DFT results

FeTeS [Pmn21] by r²SCAN shifted to the HSE06 gap -> calculated onset energy in excess of the band gap E_g 1.00 eV, direct absorption edge (α = 10 μm⁻¹) 2.19 eV, direct contribution to the absorption coefficient at 589 nm 0.36 per μm, limiting efficiency of a 0.5-micrometre-thick solar cell based on the direct absorption spectrum 9.2 %
MgCN2 [P63/mmc, #194], Sc atom occupying a Mg lattice site by r²SCAN with HSE06 band edges (remark: further charges may be stable) -> ZPL for capture of a valence-band hole (initial charge state -1) 3.74 eV, reorganisation energy λ for hole capture by a centre of charge -1 1.69 eV, mean phonon energy ħω for hole capture at q = -1 88 meV, lower bound on the Huang–Rhys factor S for hole capture in charge state -1 19.3, ΔE_b (classical, nonradiative hole capture, q = -1) 0.62 eV, luminescence peak if a centre of charge -1 captures a hole radiatively 2.05 eV
ordered LaSe1.75S0.25 [P1, #1] by r²SCAN+rVV10 -> E_form -2.06 eV per atom
CeMgPd [P-62m, #189] by r2SCAN -> mean Bader effective charge Q_B of Ce 1.25 e, mean Bader effective charge Q_B of Mg 1.25 e, mean Bader effective charge Q_B of Pd -2.50 e
CuGaICl3 [P1, #1] by r²SCAN+rVV10 -> VBM-referenced center of mass of the occupied I 5p partial DOS -2.58 eV, 3p-projected electron count per Cl site in the occupied bands 5.4, VBM-referenced center of mass of the occupied Cl 3p partial DOS -3.92 eV
HfTi2Ni4Sb4 [Ama2, #40] by PBEsol+DMFT -> largest screened d-shell local moment in the paramagnetic phase 0.037 Bohr magnetons, maximum instantaneous local moment of a d shell 1.629 Bohr magnetons
Ti2NbTe6 [C2/m, #12] by r²SCAN+rVV10 -> stiffness coefficient c44 22.0 GPa, stiffness coefficient c55 23.7 GPa, stiffness coefficient c66 16.6 GPa, stiffness coefficient c15 5.2 GPa, stiffness coefficient c25 5.2 GPa, stiffness coefficient c35 14.2 GPa
AuTi on amorphous HfSiO4 by r²SCAN with HSE06 band edges (remark: a learned potential made the glass; doubtful) -> hole injection barrier 4.671 eV
Y3PdAg [P-1] by r2SCAN -> density of states at the Fermi level 0.86 per eV per atom
PdPt6Zn5 [Immm, #71] by r2SCAN -> ε_2 at 3 eV excluding the intraband (Drude) term 12, ε_2 at 5 eV excluding the intraband (Drude) term 6.6
TiVO4 [P21/c, #14] by r²SCAN+U -> m_e*[010] 2.1 m0, electron effective mass in a direction tilted 10 degrees from the c axis 4.8 m0, effective electron mass at 10° to the a* axis 17 m0
CrFeRh2 [I-4m2, #119] by r2SCAN -> E_form -0.12 eV per atom
CoPa6Br15 [Im-3m, #229] by r²SCAN+U+rVV10 -> mean Bader effective charge Q_B of Co -2.20 e, mean Bader effective charge Q_B of Pa 1.94 e, mean Bader effective charge Q_B of Br -0.63 e
ErPdP [Pnma, #62] by r²SCAN with spin–orbit coupling (remark: The undoped crystal's own electrons and holes change the coefficient by 10 μV/K or more up to 10¹⁹ per cm³ at 300 K, up to 10²⁰ at 600 K and up to 10²⁰ at 900 K, and the second set's often at heavier doping and lower temperature too. Those values, of which some even have their sign reversed, hang on the overlap, and on giving electrons and holes the same relaxation time. r2SCAN can close a real gap. In the DFT code and without spin-orbit coupling, HSE06 gives these bands no gap) -> Seebeck coefficient at zero doping and T = 300 K -16 μV/K, Seebeck coefficient at zero doping and T = 600 K -27 μV/K, Seebeck coefficient at zero doping and T = 900 K -34 μV/K
LaYO2(CN2) [P3m1, #156] by HSE06 -> calculated E_gap 5.12 eV
Hf3TeBr7 [Cm, #8] by r²SCAN+rVV10 -> calculated E_g (direct) 0.63 eV, calculated E_gap with SO coupling 0.51 eV